Computed values

According to PBE, Cs$_{2}$RbMnCl$_{5}$ [#140] has a magnetic moment of 0.00 μB per formula unit.
At the r²SCAN level, Mg$_{2}$Rh$_{3}$Pt [#123] shows a magnetic moment of 0.00 μB per formula unit.
According to rVV10, Sc$_{2}$TiZn$_{6}$ [#191] has a net magnetic moment of 0.57 μB per formula unit.
According to r²SCAN, Mg2Ni4GaSn [P4/mmm] has a magnetic moment of 0.00 μB/formula unit.
According to r²SCAN, Na2Tl2MnO6 [C2/m] has a total spin moment of 0.00 μB/formula unit.
According to r²SCAN+U, KGdCuO$_{3}$ [#71] has a net moment per formula unit of 0.00 μB.
At the r²SCAN level, SrMg$_{15}$O$_{16}$ [#229] shows a magnetic moment of 0.00 μB/formula unit.
At the r²SCAN level, AgCuCr4Se8 [F-43m] shows a magnetic moment of 10.67 μB per formula unit.
At the r²SCAN level, FeNiPd$_{2}$ [#123] shows a magnetic moment per formula unit of 4.89 μB.
At the r²SCANh level, PdTiO$_{4}$ [#31] shows a M$_{tot}$ of 0.00 μB per formula unit.
According to r²SCAN+rVV10, RhTiS$_{3}$ [#1] has a total spin moment per formula unit of 0.00 μB.
At the r²SCAN level, Y$_{4}$Pt$_{2}$N [#227] shows a net magnetic moment of 0.00 μB per formula unit.